Simulation summary

Within DFT (r2SCAN), YCo3GeB in P6/mmm is found to have a C11 of 322 GPa, a C12 of 116 GPa, a C13 of 95.3 GPa, a C33 of 374 GPa and a C44 of 104 GPa.
Within DFT (r2SCAN), CuSeO3 in P-1 is found to have a C44 of 15.0 GPa, a C55 of 37.0 GPa, a C66 of 23.3 GPa, a C14 of -3.7 GPa, a C15 of 4.7 GPa and a C16 of 7.1 GPa.
Within r²SCAN+U, NaMnZr2F11 in C2/m is found to have a C11 of 107 GPa, a C12 of 16.7 GPa, a C13 of 54.3 GPa, a C22 of 129 GPa, a C23 of 47.1 GPa and a C33 of 145 GPa.
Within DFT (r2SCAN), Sc2ZrNi3 in Cmmm is found to have a C11 of 188 GPa, a C12 of 97.6 GPa, a C13 of 94.9 GPa, a C22 of 165 GPa, a C23 of 86.6 GPa and a C33 of 185 GPa.
SrSn2Cl6·5H2O in C2/c was studied in r²SCAN+rVV10, where its C11 equals 34.4 GPa, its C12 equals 12.8 GPa, its C13 equals 10.6 GPa, its C22 equals 33.1 GPa, its C23 equals 14.6 GPa and its C33 equals 48.3 GPa.
Ba3Al10TiO20 in C2/m was studied in DFT (r2SCAN), where its C44 equals 90.7 GPa, its C55 equals 81.7 GPa, its C66 equals 58.8 GPa, its C15 equals 5.7 GPa, its C25 equals 12.6 GPa and its C35 equals -11.1 GPa.
Within r²SCAN+rVV10, RbLuSe2 in R-3m is found to have a C11 of 84.2 GPa, a C12 of 21.9 GPa, a C13 of 25.4 GPa, a C33 of 79.4 GPa, a C44 of 29.2 GPa and a C14 of 11.5 GPa.
Within DFT (r2SCAN), Ca2HfS4 in Cmmm is found to have a C44 of 30.2 GPa, a C55 of 38.6 GPa and a C66 of 28.7 GPa.
C22H34Co2N2O20 in P-1 was studied in r²SCAN+rVV10, where its C24 equals -6.3 GPa, its C25 equals 1.6 GPa, its C26 equals 15.3 GPa, its C34 equals -11.8 GPa, its C35 equals 6.4 GPa and its C36 equals -0.2 GPa.
AgBiP2S6 in P-1 was studied in r²SCAN+rVV10, where its C11 equals 78.3 GPa, its C12 equals 14.8 GPa, its C13 equals 20.0 GPa, its C22 equals 48.3 GPa, its C23 equals 18.1 GPa and its C33 equals 51.6 GPa.
V2O5 in P1 was studied in r²SCAN+rVV10, where its C44 equals 33.9 GPa, its C55 equals 31.3 GPa, its C66 equals 22.2 GPa, its C14 equals -2.8 GPa, its C15 equals 19.2 GPa and its C16 equals -10.8 GPa.
C10H6CdN12 in I41/amd was studied in r²SCAN+rVV10, where its C11 equals 53.9 GPa, its C12 equals 31.8 GPa, its C13 equals 6.5 GPa, its C33 equals 45.3 GPa, its C44 equals 2.6 GPa and its C66 equals -0.2 GPa.
Within DFT (r2SCAN), ScCu2Zn5 in Immm is found to have a C44 of 74.4 GPa, a C55 of 56.5 GPa and a C66 of 65.6 GPa.
Within DFT (r2SCAN), Zr3Si in P42/n is found to have a C11 of 196 GPa, a C12 of 83.7 GPa, a C13 of 70.7 GPa, a C33 of 208 GPa, a C44 of 51.9 GPa and a C66 of 66.9 GPa.
Within DFT (r2SCAN), Ca4Ru2O9 in P21/c is found to have a C11 of 205 GPa, a C12 of 111 GPa, a C13 of 98.5 GPa, a C22 of 253 GPa, a C23 of 98.0 GPa and a C33 of 228 GPa.
Within DFT (r2SCAN), BaIrSbO6 in P312 is found to have a C11 of 202 GPa, a C12 of 110 GPa, a C13 of 53.7 GPa, a C33 of 103 GPa, a C44 of 32.9 GPa and a C15 of 15.1 GPa.